Calculated properties

At the PET-MAD-S 1.6 (machine-learned potential) level, Pb<sub>3</sub>SnIr<sub>2</sub> [Pn-3m, #224] shows a conventional cell volume (12 atoms) of 285.3 Å³. According to PET-OMat-S (machine-learned potential), Pb<sub>3</sub>Mg<sub>2</sub> [R-3m, #166] has a unit cell volume (hexagonal axes) of 422.2 Å³ and a number of atoms in the cell of 15. At the DFT (PBEsol) level, SnCaKRbO<sub>4</sub> [P2/m, #10] shows a volume of the unit cell (Z = 1) of 121.5 Å³. At the rev-vdW-DF2 level, Ba2CuPdSn6 [Amm2] shows a volume of the unit cell (Z = 2) of 565.2 Å³. According to r2SCAN-L, AuMgSb [F-43m, #216] has a unit-cell volume (12 atoms) of 275.0 Å³. According to PET-MAD-S 1.6 (machine-learned potential), TaWB [Cmcm] has a cell volume of 154.2 Å³ and a number of atoms in the cell of 12. According to DFT (PBEsol), ferroelectric NbLiO<sub>3</sub> has a unit-cell volume (hexagonal axes, Z = 6) of 315.2 Å³. At the r2SCAN+rVV10 level, UYBa<sub>2</sub>S<sub>6</sub> [P2<sub>1</sub>/c, #14] shows a cell volume (20 atoms) of 545.0 Å³ and a volume per atom of 27.25 Å³. According to r2SCAN+rVV10, Ga<sub>5</sub>AgSe<sub>8</sub> [P1, #1] has a unit cell volume of 1707 Å³ and a number of atoms in the cell of 70. At the r2SCAN+rVV10 level, NbCsO<sub>2</sub>F<sub>2</sub> [Amm2, #38] shows a conventional cell volume of 203.4 Å³, a number of formula units Z of 2 and a volume per atom of 16.95 Å³. According to PET-OMat-S (machine-learned potential), Pd<sub>2</sub>WTiSi<sub>2</sub> [P2<sub>1</sub>/m, #11] has a unit cell volume (12 atoms) of 176.1 Å³. According to DFT (PBEsol), 2H-CoBaO<sub>3</sub> [P6<sub>3</sub>/mmc, #194] has a cell volume (10 atoms) of 128.3 Å³.